Calculated properties

Q: What does a learned potential, harmonic, on a structure that the potential relaxed and DFT didn't give for Sr4HgSi (P21/m)?
A: The first phononic band gap edge ratio from a machine-learned interatomic potential (upper/lower, 1 when there is no gap) is 1.12, the zero-point vibrational energy (ZPVE) from a machine-learning interatomic potential is 18.3 meV atom⁻¹ and the S_vib (298 K, MLIP) is 282.6 J/(mol K).

Task: estimate the a learned potential, harmonic, on a structure that the potential relaxed and DFT didn't result for SrMg2Zn3 (Cmmm).
Answer: first phononic band gap edge ratio from a machine-learned interatomic potential (upper/lower, 1 when there is no gap) 1, zero-point vibrational energy (ZPVE) from a machine-learning interatomic potential 24.9 meV atom⁻¹ and S_vib (298 K, MLIP) 233.4 J/(mol K)

Q: What does a learned potential, harmonic, on a structure that the potential relaxed and DFT didn't give for Co2BeAl4 (Cmmm)?
A: The first phononic band gap edge ratio from a machine-learned interatomic potential (upper/lower, 1 when there is no gap) is 1, the zero-point vibrational energy (ZPVE) from a machine-learning interatomic potential is 52.0 meV atom⁻¹ and the S_vib (298 K, MLIP) is 152.6 J/(mol K).

Q: What does PET-MAD, harmonic, on a structure that the potential relaxed and DFT didn't give for Cu4MoO5 (I-4)?
A: The first phononic band gap edge ratio from a machine-learned interatomic potential (upper/lower, 1 when there is no gap) is 1.03, the zero-point vibrational energy (ZPVE) from a machine-learning interatomic potential is 56.0 meV atom⁻¹ and the S_vib (298 K, MLIP) is 287 J/(mol K).

Task: estimate the PET-MAD, harmonic, on a structure that the potential relaxed and DFT didn't result for NiBBi (P-1).
Answer: first phononic band gap edge ratio from a machine-learned interatomic potential (upper/lower, 1 when there is no gap) 1.14, zero-point vibrational energy (ZPVE) from a machine-learning interatomic potential 50.8 meV atom⁻¹ and S_vib (298 K, MLIP) 91.8 J/(mol K)

Q: What does PET-MAD, harmonic, on a structure that the potential relaxed and DFT didn't give for BaSrZrO4 (P-421m)?
A: The first phononic band gap edge ratio from a machine-learned interatomic potential (upper/lower, 1 when there is no gap) is 1.05, the zero-point vibrational energy (ZPVE) from a machine-learning interatomic potential is 48.9 meV atom⁻¹ and the S_vib (298 K, MLIP) is 184.8 J/(mol K).

Task: estimate the PET-MAD, harmonic, on a structure that the potential relaxed and DFT didn't result for Sr2LaGaS5 (Pnma).
Answer: first phononic band gap edge ratio from a machine-learned interatomic potential (upper/lower, 1 when there is no gap) 1.35, zero-point vibrational energy (ZPVE) from a machine-learning interatomic potential 31.5 meV atom⁻¹ and S_vib (298 K, MLIP) 320.4 J/(mol K)

Task: estimate the a learned potential, harmonic, on a structure that the potential relaxed and DFT didn't result for RbHS3 (P21).
Answer: first phononic band gap edge ratio from a machine-learned interatomic potential (upper/lower, 1 when there is no gap) 1.08, zero-point vibrational energy (ZPVE) from a machine-learning interatomic potential 72.3 meV atom⁻¹ and S_vib (298 K, MLIP) 162.5 J/(mol K)

Task: estimate the PET-MAD, harmonic, on a structure that the potential relaxed and DFT didn't result for Y2Te2S (Cmcm).
Answer: first phononic band gap edge ratio from a machine-learned interatomic potential (upper/lower, 1 when there is no gap) 1, zero-point vibrational energy (ZPVE) from a machine-learning interatomic potential 25.1 meV atom⁻¹ and S_vib (298 K, MLIP) 195.0 J/(mol K)

Task: estimate the PET-MAD, harmonic, on a structure that the potential relaxed and DFT didn't result for ZnAl3O5 (P21/c).
Answer: first phononic band gap edge ratio from a machine-learned interatomic potential (upper/lower, 1 when there is no gap) 1, zero-point vibrational energy (ZPVE) from a machine-learning interatomic potential 83.4 meV atom⁻¹ and S_vib (298 K, MLIP) 120.6 J/(mol K)

Q: What does PET-MAD, harmonic, on a structure that the potential relaxed and DFT didn't give for Ba2CuInS4 (P21/c)?
A: The first phononic band gap edge ratio from a machine-learned interatomic potential (upper/lower, 1 when there is no gap) is 1.09, the zero-point vibrational energy (ZPVE) from a machine-learning interatomic potential is 28.9 meV atom⁻¹ and the S_vib (298 K, MLIP) is 297.6 J/(mol K).

Task: estimate the a learned potential, harmonic, on a structure that the potential relaxed and DFT didn't result for KSrSc6Au8Ge8 (P3).
Answer: first phononic band gap edge ratio from a machine-learned interatomic potential (upper/lower, 1 when there is no gap) 1.06, zero-point vibrational energy (ZPVE) from a machine-learning interatomic potential 26.7 meV atom⁻¹ and S_vib (298 K, MLIP) 917 J/(mol K)

Q: What does a learned potential, harmonic, on a structure that the potential relaxed and DFT didn't give for Ba3Zn4 (Immm)?
A: The first phononic band gap edge ratio from a machine-learned interatomic potential (upper/lower, 1 when there is no gap) is 1, the zero-point vibrational energy (ZPVE) from a machine-learning interatomic potential is 15.1 meV atom⁻¹ and the S_vib (298 K, MLIP) is 354.9 J/(mol K).

Task: estimate the PET-MAD, harmonic, on a structure that the potential relaxed and DFT didn't result for Ca2La3Ge5 (P21/c).
Answer: first phononic band gap edge ratio from a machine-learned interatomic potential (upper/lower, 1 when there is no gap) 1, zero-point vibrational energy (ZPVE) from a machine-learning interatomic potential 22.8 meV atom⁻¹ and S_vib (298 K, MLIP) 405 J/(mol K)

Task: estimate the a learned potential, harmonic, on a structure that the potential relaxed and DFT didn't result for YAlC (Cmcm) (element: C).
Answer: first phononic band gap edge ratio from a machine-learned interatomic potential (upper/lower, 1 when there is no gap) 1.22, zero-point vibrational energy (ZPVE) from a machine-learning interatomic potential 60.1 meV atom⁻¹, S_vib (298 K, MLIP) 60.6 J/(mol K), C-projected average phonon frequency ⟨ω⟩ (ML potential) 503 cm-1 and MLIP-predicted per-axis RMS thermal displacement of C atoms at 298 K 0.071 Å

Task: estimate the a learned potential, harmonic, on a structure that the potential relaxed and DFT didn't result for SrGd2O4 (Pnma).
Answer: first phononic band gap edge ratio from a machine-learned interatomic potential (upper/lower, 1 when there is no gap) 1.1, zero-point vibrational energy (ZPVE) from a machine-learning interatomic potential 49.3 meV atom⁻¹ and S_vib (298 K, MLIP) 175.7 J/(mol K)